DFT results

compound	space group	case	functional	remark	result
cubic yttrium oxide	Ia-3	Ge–N defect pair (Ge(Y)–N(O))	HSE06	-	net spin moment (charge +4) 0 μB; net spin moment (charge +3) 1 μB; net spin moment (charge +1) 1 μB; net spin moment (charge 0) 0 μB; net spin moment (charge -2) 0 μB
monoclinic hafnium oxide	P2_1/c	In–Sn defect pair (In(Hf)–Sn(Hf))	HSE06	the host may rearrange around In_Hf–Sn_Hf(+1)	net spin moment (charge +1) 2 μB
HZO (HfZrO4)	Pc	La–Y defect pair (La(Hf)–Y(Zr)), long-range-ordered alloy	HSE06	the host may rearrange around La_Hf–Y_Zr(+2)	net spin moment (charge +2) 2 μB
alpha-alumina	-	Ca–Ca defect pair (Ca(Al)–Ca(Al))	HSE06	-	net spin moment (charge 0) 0 μB; net spin moment (charge -1) 1 μB; net spin moment (charge -2) 0 μB